formula & space group & theory & depth of absorption at 30.4 nm by TDDFT [nm] & depth of absorption at 58.4 nm by TDDFT [nm] & reflectance at 30.4 nm by TDDFT [%] & reflectance at 58.4 nm by TDDFT [%] \\
\hline
Al1 Sn1 V6 & No. 200 & r2SCAN meta-GGA & 21.4 & 23.4 & 0.38 & 7.5 \\
CsCl-type IrGa & - & r2SCAN meta-GGA & 13.8 & 8.0 & 1.6 & 18.1 \\